DFT results

## Zr₂Pd₃Au₂ (C2/m, No. 12)
r²SCAN results
cell volume V (Z = 2): 240.1 Å³

## LaGe₂ (lanthanum digermanide) (P6/mmm, No. 191)
MACE-MPA-0 (machine-learned potential) results
cell volume V (Z = 1): 73.27 Å³

## Zn₄HgSeTe₄ (I4̄, No. 82)
Stillinger-Weber (force field) results
cell volume V (20 atoms): 562.2 Å³
volume per atom: 28.11 Å³

## SrLa2ZnO5 (P4212)
r²SCAN results
cell volume V: 541.1 Å³
number of atoms in the cell: 36
volume per atom: 15.03 Å³

## Ag2TaNbO6 (R-3)
PBE results
cell volume V (hexagonal axes): 372.6 Å³
number of atoms in the cell: 30

## Ru₄GeSi₃ (R3, No. 146)
PET-OMat-S (machine-learned potential) results
cell volume V (hexagonal axes): 326.7 Å³
number of atoms in the cell: 24
volume per atom: 13.61 Å³

## Y₂Mg₃Ru (P4/mmm, No. 123)
r²SCAN results
cell volume V (Z = 1): 142.0 Å³

## Zn₂SeTe (P3m1, No. 156)
Stillinger-Weber (force field) results
cell volume V: 306.7 Å³
number of atoms in the cell: 12